Calculated properties

Calculations on Mn2PdTe4 (space group C2/m) with DFT-r2SCAN yield an E above hull of 71 meV/atom, a cohesive energy per atom of 3.22 eV atom⁻¹, a DOS at the Fermi level of 0.42 per eV per atom, a γ_bare of 7.00 mJ/(mol K²), a crystal density of 7.01 g/cc and an energy of formation including the spin-orbit interaction of -0.414 eV atom⁻¹. With r2SCAN+U, we obtain for BaSrCu3AmO7 (space group Pmm2) a DOS at the Fermi level of 0.38 per eV per atom, a γ_bare of 11.6 mJ/(mol K²), a crystal density of 7.48 g/cc, an energy of formation including the spin-orbit interaction of -2.038 eV atom⁻¹ and a density of states at the Fermi energy including spin-orbit interaction of 0.36 per eV per atom. With DFT-r2SCAN, we obtain for La2Au3InAl4 (space group P-4m2) an E above hull of 0.0 meV/atom, a cohesive energy per atom of 4.26 eV atom⁻¹, a DOS at the Fermi level of 0.38 per eV per atom, a γ_bare of 8.9 mJ/(mol K²), a crystal density of 8.50 g/cc and an energy of formation including the spin-orbit interaction of -0.802 eV atom⁻¹. With r2SCAN+rVV10, we obtain for a-Al₁₁.₄Ti₈.₈B₈.₄Si₈.₁O₆₃.₄ (remark: a learned potential made the glass) a phonon entropy at 300 K of 1.78 k_B per atom and a zero-point energy of 98.3 meV/atom. With DFT-r2SCAN, we obtain for CeCm₂O₆ (space group P-3m1) an E above hull of 7 meV/atom, a cohesive energy per atom of 6.43 eV atom⁻¹, a DOS at the Fermi level of 0.41 per eV per atom, a γ_bare of 1.15 ×10⁻⁴ k_B/K per atom, a crystal density of 10.14 g/cc and a total magnetization of 12 μB per formula unit. With DFT-r2SCAN, we obtain for La4AuZn (space group Pnma) an E above hull of 41 meV/atom, a cohesive energy per atom of 3.83 eV atom⁻¹, a DOS at the Fermi level of 0.99 per eV per atom, a γ_bare of 13.98 mJ/(mol K²), a crystal density of 7.37 g/cc and an energy of formation including the spin-orbit interaction of -0.409 eV atom⁻¹. With DFT-r2SCAN, we obtain for molybdenum iron boride (Mo2FeB2) (space group P4/mbm) an entropy of lattice vibrations at 50 K of 2.0 J/(mol K), an entropy of lattice vibrations at 100 K of 16.0 J/(mol K), an entropy of lattice vibrations at 200 K of 55.0 J/(mol K), an entropy of lattice vibrations at 298 K of 89.0 J/(mol K), an entropy of lattice vibrations at 600 K of 164.5 J/(mol K) and an entropy of lattice vibrations at 1000 K of 225.0 J/(mol K). With ab initio molecular dynamics (r2SCAN+rVV10, at a learned potential's melting point), we obtain for Ca₁₃Al₁₄ (space group C2/m) an AIMD enthalpy change on melting of 410 kJ/mol, a relative volume change upon fusion of 7.2 %, a V_solid at the calculated melting point Tm (ab initio MD) of 27.28 Å^3/atom, a ρ_liq at the calculated Tm (AIMD) of 1.89 g/cc and an electronic density of states at the Fermi energy, N(EF), in the molten state at the predicted melting temperature (ab initio MD) of 0.57 per eV and atom. Calculations on GaAl2Sb3 (space group C2221) with DFT-PBEsol yield a lowest zone-center optical phonon frequency (negative if imaginary) of 51.97 cm⁻¹, an average linear thermal expansion coefficient at 300 K of 4.633 ×10⁻⁶ K⁻¹, an average Grüneisen parameter at 300 K of 0.561, a Cp at 300 K of 139.02 J/(mol K) and a S(298.15 K) of 210.24 J/(mol K). With DFT-r2SCAN, we obtain for Pt₃Sn₄ (space group R-3m) an E above hull of 14 meV/atom, a cohesive energy per atom of 4.82 eV atom⁻¹, a DOS at the Fermi level of 0.31 per eV per atom, a γ_bare of 5.11 mJ/(mol K²), a crystal density of 11.83 g/cc and an energy of formation including the spin-orbit interaction of -0.496 eV atom⁻¹. Calculations on RuSn₄ (space group I4/mmm) with DFT-r2SCAN yield an E above hull of 81 meV/atom, a cohesive energy per atom of 3.90 eV atom⁻¹, a DOS at the Fermi level of 0.44 per eV per atom, a γ_bare of 5.20 mJ/(mol K²), a crystal density of 7.93 g/cc and an energy of formation including the spin-orbit interaction of -0.027 eV atom⁻¹. Calculations on Y₂InSn (space group P4/mmm) with DFT-r2SCAN yield an E above hull of 124 meV/atom, a cohesive energy per atom of 4.13 eV atom⁻¹, a DOS at the Fermi level of 0.65 per eV per atom, a γ_bare of 6.12 mJ/(mol K²), a crystal density of 6.46 g/cc and an energy of formation including the spin-orbit interaction of -0.660 eV atom⁻¹. Calculations on cobalt disilicide (CoSi2) (space group I4/mcm) with PBEsol+DMFT yield a linear specific heat coefficient γ of 2.856 mJ/(mol K²). Experimentally, CoSi2 (Fm-3m) has a Sommerfeld coefficient of 3.69 mJ/(mol K²) (low-temperature specific heat). With DFT-r2SCAN, we obtain for CoNiPt6 (space group P4/mmm) an E above hull of 7 meV/atom, a cohesive energy per atom of 5.54 eV atom⁻¹, a DOS at the Fermi level of 1.16 per eV per atom, a γ_bare of 21.76 mJ/(mol K²), a crystal density of 18.61 g/cc and an energy of formation including the spin-orbit interaction of -0.099 eV atom⁻¹. With DFT-r2SCAN, we obtain for PuCdPN (space group R-3m) an E above hull of 121 meV/atom, a cohesive energy per atom of 4.00 eV atom⁻¹, a DOS at the Fermi level of 0.18 per eV per atom, a γ_bare of 1.64 mJ/(mol K²), a crystal density of 8.96 g/cc and an energy of formation including the spin-orbit interaction of -0.906 eV atom⁻¹. Calculations on Sc₆ZnSb₂ (space group P-62m) with DFT-r2SCAN yield an E above hull of 22 meV/atom, a cohesive energy per atom of 4.09 eV atom⁻¹, a DOS at the Fermi level of 0.53 per eV per atom, a γ_bare of 11.16 mJ/(mol K²), a crystal density of 4.67 g/cc and an energy of formation including the spin-orbit interaction of -0.676 eV atom⁻¹. With DFT-r2SCAN, we obtain for Co₃Ir (space group P6₃/mmc) an E above hull of 16 meV/atom, a cohesive energy per atom of 5.31 eV atom⁻¹, a DOS at the Fermi level of 0.76 per eV per atom, a γ_bare of 7.16 mJ/(mol K²), a crystal density of 13 g/cc and an energy of formation including the spin-orbit interaction of 0.014 eV atom⁻¹. Calculations on NdBi2O4I (space group P4/mmm) with DFT-r2SCAN yield an entropy of lattice vibrations at 50 K of 33.6 J/(mol K), an entropy of lattice vibrations at 100 K of 87.2 J/(mol K), an entropy of lattice vibrations at 200 K of 174.4 J/(mol K), an entropy of lattice vibrations at 298 K of 240.0 J/(mol K), an entropy of lattice vibrations at 600 K of 368.8 J/(mol K) and an entropy of lattice vibrations at 1000 K of 468.0 J/(mol K). With DFT-r2SCAN, we obtain for GdCuPb (space group P6₃mc) an E above hull of 19 meV/atom, a cohesive energy per atom of 4.05 eV atom⁻¹, a DOS at the Fermi level of 0.11 per eV per atom, a γ_bare of 0.81 mJ/(mol K²), a crystal density of 10.38 g/cc and an energy of formation including the spin-orbit interaction of -0.489 eV atom⁻¹. Calculations on WRu3 (space group Pm-3m) with DFT-r2SCAN yield an E above hull of 38 meV/atom, a cohesive energy per atom of 6.73 eV atom⁻¹, a DOS at the Fermi level of 0.86 per eV per atom, a γ_bare of 8.08 mJ/(mol K²), a crystal density of 14.36 g/cc and an energy of formation including the spin-orbit interaction of -0.008 eV atom⁻¹. With PBEsol+DMFT, we obtain for La₂Pd₂O₃N (space group Fmmm) a linear specific heat coefficient γ of 5.128 mJ/(mol K²). With DFT-r2SCAN, we obtain for CrB-type CaSi (space group Cmcm) an E above hull of 0.0 meV/atom, a cohesive energy per atom of 3.98 eV atom⁻¹, a DOS at the Fermi level of 0.37 per eV per atom, a γ_bare of 1.74 mJ/(mol K²) and a crystal density of 2.39 g/cc. As measured, it has a density of 2.39 g/cm³ (orthorhombic, 298 K). With DFT-r2SCAN, we obtain for La₆MgNi₂ (space group Immm) an E above hull of 19 meV/atom, a cohesive energy per atom of 4.01 eV atom⁻¹, a DOS at the Fermi level of 0.82 per eV per atom, a γ_bare of 17.37 mJ/(mol K²) and a crystal density of 6.00 g/cc. With DFT-r2SCAN, we obtain for Ba₂Rh₅Si₄ (space group Fmmm) an E above hull of 60 meV/atom, a cohesive energy per atom of 5.39 eV atom⁻¹, a DOS at the Fermi level of 0.55 per eV per atom, a γ_bare of 14.3 mJ/(mol K²) and a crystal density of 7.22 g/cc.